DFT results

According to r2SCAN, cubic La6InSe8 (Fm-3m) has a unit cell volume of 1808 Å³ and a number of formula units Z of 4.